DFT results

molybdenum manganese iron boride Mo2MnFeB3 [Cmcm], double counting: fixed, bands: r2scan, kelvin: 600 / r²SCAN+DMFT at 600 K with a fixed double counting (remark: with mostly assumed scattering) / DMFT power factor in the paramagnetic state at 600 K: 0.0 μW/(cm K²) / paramagnetic-state electron thermal conductivity at 600 K from dynamical mean-field theory: 20.8 W/(m K)